First-principles data

Compound  Space group  Functional  Result
Mg<sub>2</sub>Cu<sub>2</sub>Au<sub>3</sub>  Cmmm  r2SCAN  distance between nearest copper atoms 2.37 Å; nearest-neighbour Cu–Au distance 2.66 Å; nearest-neighbour Mg–Cu distance 2.67 Å; nearest-neighbour Mg–Au distance 2.88 Å
Mg2ZrAg3  P4/mmm  r2SCAN  nearest-neighbour Mg–Ag distance 2.84 Å; nearest-neighbour Zr–Ag distance 3.01 Å
Ag<sub>2</sub>InCl<sub>5</sub>  Cm  r2SCAN+rVV10  nearest-neighbour In–Cl distance 2.46 Å; nearest-neighbour Ag–Cl distance 2.61 Å
CrPd<sub>2</sub>Cu  P4/mmm  r2SCAN  nearest-neighbour Cr–Pd distance 2.67 Å; nearest-neighbour Pd–Cu distance 2.67 Å
O3-potassium chromium disulfide  -  r2SCAN  nearest-neighbour Cr–S distance 2.46 Å; nearest-neighbour K–S distance 3.10 Å
La(CN2)F  Cmcm  r2SCAN  nearest-neighbour C–N distance 1.22 Å; nearest-neighbour La–F distance 2.58 Å
Cs<sub>2</sub>AgCrCl<sub>6</sub>  Fm-3m  r2SCAN+U+rVV10  nearest-neighbour Cr–Cl distance 2.38 Å; nearest-neighbour Ag–Cl distance 2.70 Å; nearest-neighbour Cs–Cl distance 3.59 Å
HoRhGe  Pnma  r2SCAN  nearest-neighbour Rh–Ge distance 2.53 Å; nearest-neighbour Ho–Rh distance 2.98 Å